Simulation summary

crystal & space group & theory & remark & intrinsic thermopower at 600 K with a scattering rate proportional to the density of states [μV K⁻¹] & intrinsic thermopower at 900 K with a scattering rate proportional to the density of states [μV K⁻¹] \\
\hline
TeSe5 & C2 & r2SCAN + spin-orbit coupling & The undoped crystal's own electrons and holes change the coefficient by 10 μV/K or more up to 10¹⁸ per cm³ at 900 K, and the second set's often at heavier doping and lower temperature too. Those values hang on the gap, and on giving electrons and holes the same relaxation time. r2SCAN usually makes a gap too narrow. HSE06 gives these bands a gap of 1.30 eV & -660 & -404 \\